At the r²SCAN level, KRbRuO2Cl4 in I-4m2 shows a cell volume of 447.3 Å³ and a number of atoms in the cell of 18.

At the PBE level, B2 nickel monoaluminide shows a cell volume V of 24.19 Å³ and a number of formula units Z of 1.

At the MACE-MPA-0 (machine-learned potential) level, ScIn3O6 in P-3m1 shows a unit cell volume of 136.8 Å³ and a number of atoms in the cell of 10.

At the r²SCAN level, RbRuF6 in R-3m shows a cell volume V (hexagonal axes) of 389.3 Å³, a number of formula units Z of 3 and a volume per atom of 16.22 Å³.

According to rVV10, Zr2TeSe6 in C2/m has a unit-cell volume of 498.2 Å³ and a number of atoms in the cell of 18.

At the r²SCAN level, Nb5Ge in Cmmm shows a cell volume V (12 atoms) of 209.6 Å³.

According to SevenNet-0 (machine-learned potential), Y3As2Bi in P-3m1 has a unit-cell volume (6 atoms) of 161.5 Å³.

At the r²SCAN+rVV10 level, GaAl2MoTe6 in C2 shows a unit cell volume (Z = 8) of 2622 Å³.

At the r²SCAN level, OsAl in P4/nmm shows a cell volume V of 55.44 Å³ and a number of formula units Z of 2.

According to r²SCAN+U, LiLa3MnO7 in P21/m has a unit cell volume of 297.8 Å³, a number of formula units Z of 2 and a volume per atom of 12.41 Å³.

At the r²SCAN+U level, Zn3PtW4O16 in P-1 shows a unit-cell volume (48 atoms) of 560.2 Å³.

At the PET-OMat-S (machine-learned potential) level, Ti4Co5Cu in P4/mmm shows a volume of the conventional unit cell (Z = 1) of 127.6 Å³.

At the Stillinger-Weber (force field) level, HgCdSeTe in I-4m2 shows a unit cell volume (32 atoms) of 985.1 Å³ and a volume per atom of 30.78 Å³.

According to PET-MAD-S 1.6 (machine-learned potential), ZrSi5N8 in Pm has a unit cell volume of 160.7 Å³ and a number of formula units Z of 1.

At the r²SCAN level, Ta4CoRh in P4/mcc shows a unit cell volume (12 atoms) of 193.7 Å³.

At the PET-OMat-S (machine-learned potential) level, Cd2Zn8TeS5Se4 in Pm shows a volume of the conventional unit cell (20 atoms) of 472.1 Å³.

At the LDA level, Sc6Al2O in Fm-3m shows a volume of the unit cell (36 atoms) of 645.6 Å³.

At the vdW-DF-C09 level, WTiO4 in Cmmm shows a unit cell volume (12 atoms) of 129.4 Å³ and a volume per atom of 10.79 Å³.

At the r²SCAN+U level, NiMn5O4(BO3)2 in Pmc21 shows a unit cell volume of 364.7 Å³ and a number of atoms in the cell of 36.

At the r²SCAN+rVV10 level, MnIrAs in P-62m shows a unit cell volume (Z = 3) of 136.2 Å³ and a volume per atom of 15.13 Å³.

At the SevenNet-0 (machine-learned potential) level, RuNiCuAl2 in I4mm shows a cell volume of 126.3 Å³ and a number of formula units Z of 2.

According to MACE-MPA-0 (machine-learned potential), Al3AsP2O12 in C2 has a unit cell volume (Z = 2) of 513.2 Å³.

At the PBEsol level, InGa4P4Sb in Imm2 shows a unit cell volume of 450.3 Å³, a number of formula units Z of 2 and a volume per atom of 22.51 Å³.

According to PBEsol, Hf2CrN3 in Immm has a volume of the unit cell (12 atoms) of 127.1 Å³.

At the MACE-MPA-0+D3(BJ) (machine-learned potential) level, zinc(II) oxide in P63/mmc shows a unit cell volume (Z = 2) of 55.18 Å³ and a volume per atom of 13.80 Å³.

According to r²SCAN+D3(BJ), ZnIn3PTe4 in P1 has a unit cell volume of 283.6 Å³ and a number of formula units Z of 1.

According to PBE+D3, defect chalcopyrite zinc thiogallate has a unit-cell volume of 287.6 Å³, a number of formula units Z of 2 and a volume per atom of 20.54 Å³.

According to r²SCAN+SOC, Ti2Si in I4/mcm has a cell volume V (12 atoms) of 185.1 Å³.

According to PW91, zinc blende aluminium phosphide has a unit cell volume (8 atoms) of 166.7 Å³.

According to LDA, Zr6N in P-31m has a unit-cell volume (Z = 1) of 136.1 Å³ and a volume per atom of 19.44 Å³.

At the rev-vdW-DF2 level, TiNbS6 in Pm shows a volume of the conventional unit cell (8 atoms) of 145.6 Å³.

At the PET-OMAD-S+D3(BJ) (machine-learned potential) level, BaZnAsF in P4/nmm shows a volume of the unit cell of 159.6 Å³ and a number of formula units Z of 2.